Within vdW-DF3-opt2, AuI (P42/ncm, #138) is found to have a conventional cell volume of 253.8 Å³ and a number of formula units Z of 4.
CaMgAl4 (F-43m) was studied in DFT (PBEsol), where its conventional cell volume equals 475.8 Å³, its number of atoms in the cell equals 24 and its volume per atom equals 19.83 Å³.
PrNiSi (I41md) was studied in DFT (PBEsol), where its conventional cell volume (12 atoms) equals 219.1 Å³ and its volume per atom equals 18.26 Å³.
Within MACE-MPA-0 (machine-learned potential), GeN2Zn (P21/c, #14) is found to have a conventional cell volume (Z = 4) of 199.0 Å³.
Within PET-OMat-S (machine-learned potential), SnTe2 (Fd-3m, #227) is found to have a conventional cell volume of 1592 Å³, a number of atoms in the cell of 48 and a volume per atom of 33.17 Å³.
pyrite-type RuS2 (Pa-3, #205) was studied in optB86b-vdW, where its conventional cell volume equals 178.7 Å³, its number of atoms in the cell equals 12 and its volume per atom equals 14.89 Å³.
Ta4Mo3Ir (Pmmm) was studied in hybrid DFT (HSE06), where its conventional cell volume (8 atoms) equals 131.0 Å³.
Within PET-MAD-S 1.6 (machine-learned potential), F6PdRa (R-3m, #166) is found to have a conventional cell volume (hexagonal axes, 24 atoms) of 357.0 Å³.
CCr2Ga (R3m, #160) was studied in hybrid DFT (HSE06), where its conventional cell volume (hexagonal axes, 12 atoms) equals 128.1 Å³.
CaAg2O4 (C2/c) was studied in DFT (r2SCAN), where its conventional cell volume equals 427.3 Å³ and its number of atoms in the cell equals 28.
Within r²SCAN+D3(BJ), zinc-blende BiIn is found to have a conventional cell volume (8 atoms) of 302.3 Å³.
L12 AlTi3 (Pm-3m, #221) was studied in EAM (force field), where its conventional cell volume (4 atoms) equals 68.38 Å³.